{"formula": "Ba3Sr3AuIn2", "sg": "P-62m, #189", "xc": "r²SCAN", "net magnetic moment μ [μB per atom]": 0.21}
{"formula": "YCo3B2", "sg": "P6/mmm, #191", "xc": "BLYP", "net magnetic moment μ [μB per atom]": 0.00}
{"formula": "cotunnite-type barium fluoride", "xc": "r2SCAN+rVV10", "net magnetic moment μ [μB per atom]": 0.00}
{"formula": "Ta3Mn7FeAl", "sg": "P3m1, #156", "xc": "AM05", "net magnetic moment μ [μB per atom]": 0.24}
{"formula": "La2NiO4", "sg": "P42/ncm", "xc": "r2SCAN+U", "net magnetic moment μ [μB per atom]": 0.00}
{"formula": "MgHf3N4", "sg": "C2/m", "xc": "r²SCAN", "net magnetic moment μ [μB per atom]": 0.00}
{"formula": "Sc5ZnIn3", "sg": "P63/mcm, #193", "xc": "r²SCAN", "net magnetic moment μ [μB per atom]": 0.00}
{"formula": "CaFeIrGe2", "sg": "F222", "case": "F222 order", "xc": "HSE06", "net magnetic moment μ [μB per atom]": 0.56}
{"formula": "Sc5Sb3", "sg": "Pnma, #62", "xc": "r²SCAN", "net magnetic moment μ [μB per atom]": 0.00}
{"formula": "AuSn3Se2", "sg": "P-3m1, #164", "xc": "r2SCAN+rVV10", "net magnetic moment μ [μB per atom]": 0.00}
{"formula": "Mn3Fe2Co2", "sg": "Fmmm, #69", "xc": "GGA-PBEsol", "net magnetic moment μ [μB per atom]": 1.49}
{"formula": "HfVO4", "sg": "P-421m, #113", "xc": "HSE06", "net magnetic moment μ [μB per atom]": 0.17}
{"formula": "YFeIn", "sg": "C2/m, #12", "case": "at 8 GPa", "xc": "r²SCAN", "net magnetic moment μ [μB per atom]": 0.36}
{"formula": "Rb4VTe4", "sg": "P42/nmc", "xc": "r2SCAN+rVV10", "net magnetic moment μ [μB per atom]": 0.11}
{"formula": "Cs3KRe2N6", "sg": "Cm, #8", "xc": "r²SCAN", "net magnetic moment μ [μB per atom]": 0.00}
{"formula": "Y2FeAlO6", "sg": "P21/c, #14", "xc": "r2SCAN+U", "net magnetic moment μ [μB per atom]": 0.00}